Calculated properties

1. Sc₆CuAu₅ in No. 65: r²SCAN Sc 3d partial density of states at the Fermi level per eV per Sc atom 0.77, Cu 3d partial density of states at the Fermi level per eV per Cu atom 0.13, Au 5d partial density of states at the Fermi level per eV per Au atom 0.086
2. CePaTe₄ in No. 44: r2SCAN+rVV10 Ce 5d partial density of states at the Fermi level per eV per Ce atom 0.14, Ce 4f partial density of states at the Fermi level per eV per Ce atom 0.11, Pa 6d partial density of states at the Fermi level per eV per Pa atom 0.12, Pa 5f partial density of states at the Fermi level per eV per Pa atom 0.77, Te 5s partial density of states at the Fermi level per eV per Te atom 0.004, Te 5p partial density of states at the Fermi level per eV per Te atom 0.066
3. ScZr₄In₅ in No. 123: r²SCAN Sc 3d partial density of states at the Fermi level per eV per Sc atom 0.81, Zr 4d partial density of states at the Fermi level per eV per Zr atom 0.90, In 5s partial density of states at the Fermi level per eV per In atom 0.025, In 5p partial density of states at the Fermi level per eV per In atom 0.19
4. Ti3TaGa2C2 in P3m1: r²SCAN Ti 3d partial density of states at the Fermi level per eV per Ti atom 0.62, Ta 5d partial density of states at the Fermi level per eV per Ta atom 0.64, Ga 4s partial density of states at the Fermi level per eV per Ga atom 0.017, Ga 4p partial density of states at the Fermi level per eV per Ga atom 0.13, C 2p partial density of states at the Fermi level per eV per C atom 0.028
5. NiAgAu₂ in No. 123: r²SCAN Ni 3d partial density of states at the Fermi level per eV per Ni atom 0.65, Ag 4d partial density of states at the Fermi level per eV per Ag atom 0.021, Au 5d partial density of states at the Fermi level per eV per Au atom 0.063
6. Mg₃MnCo₂ in No. 227: r²SCAN Mn 3d partial density of states at the Fermi level per eV per Mn atom 0.48, Co 3d partial density of states at the Fermi level per eV per Co atom 1.01
7. BaIr₂GaGe in No. 107: r²SCAN Ba 5d partial density of states at the Fermi level per eV per Ba atom 0.37, Ir 5d partial density of states at the Fermi level per eV per Ir atom 0.34, Ga 4s partial density of states at the Fermi level per eV per Ga atom 0.070, Ga 4p partial density of states at the Fermi level per eV per Ga atom 0.22, Ge 4s partial density of states at the Fermi level per eV per Ge atom 0.045, Ge 4p partial density of states at the Fermi level per eV per Ge atom 0.23
8. Zr₂Mo₃Mn in No. 166: r²SCAN Zr 4d partial density of states at the Fermi level per eV per Zr atom 0.70, Mo 4d partial density of states at the Fermi level per eV per Mo atom 0.55, Mn 3d partial density of states at the Fermi level per eV per Mn atom 0.56
9. CaB₂C in No. 135: r²SCAN Ca 3d partial density of states at the Fermi level per eV per Ca atom 0.22, B 2p partial density of states at the Fermi level per eV per B atom 0.25, C 2p partial density of states at the Fermi level per eV per C atom 0.22
10. Tl5AsTe in P21/m: r2SCAN+rVV10 Tl 6s partial density of states at the Fermi level per eV per Tl atom 0.027, Tl 6p partial density of states at the Fermi level per eV per Tl atom 0.10, As 4s partial density of states at the Fermi level per eV per As atom 0.021, As 4p partial density of states at the Fermi level per eV per As atom 0.37, Te 5s partial density of states at the Fermi level per eV per Te atom 0.016, Te 5p partial density of states at the Fermi level per eV per Te atom 0.086
11. Ta₂CuZn in No. 99: r²SCAN Ta 5d partial density of states at the Fermi level per eV per Ta atom 0.90, Cu 3d partial density of states at the Fermi level per eV per Cu atom 0.11, Zn 3d partial density of states at the Fermi level per eV per Zn atom 0.014
12. Zr4Si3Sb5 in P-4m2: r²SCAN Zr 4d partial density of states at the Fermi level per eV per Zr atom 0.49, Si 3p partial density of states at the Fermi level per eV per Si atom 0.14, Sb 5s partial density of states at the Fermi level per eV per Sb atom 0.010, Sb 5p partial density of states at the Fermi level per eV per Sb atom 0.18
13. SrCa₅Ag₆ in No. 10: r²SCAN Sr 4d partial density of states at the Fermi level per eV per Sr atom 1.23, Ca 3d partial density of states at the Fermi level per eV per Ca atom 0.86, Ag 4d partial density of states at the Fermi level per eV per Ag atom 0.033
14. Fe₂CoNi₈ in No. 12: r²SCAN Fe 3d partial density of states at the Fermi level per eV per Fe atom 0.51, Co 3d partial density of states at the Fermi level per eV per Co atom 0.54, Ni 3d partial density of states at the Fermi level per eV per Ni atom 0.77
15. Zr₂Mn₂In in No. 65: r²SCAN Zr 4d partial density of states at the Fermi level per eV per Zr atom 1.08, Mn 3d partial density of states at the Fermi level per eV per Mn atom 0.55, In 5s partial density of states at the Fermi level per eV per In atom 0.062, In 5p partial density of states at the Fermi level per eV per In atom 0.33
16. SrRhIrGe₂ in No. 129: r²SCAN Sr 4d partial density of states at the Fermi level per eV per Sr atom 0.37, Rh 4d partial density of states at the Fermi level per eV per Rh atom 0.36, Ir 5d partial density of states at the Fermi level per eV per Ir atom 0.53, Ge 4s partial density of states at the Fermi level per eV per Ge atom 0.043, Ge 4p partial density of states at the Fermi level per eV per Ge atom 0.40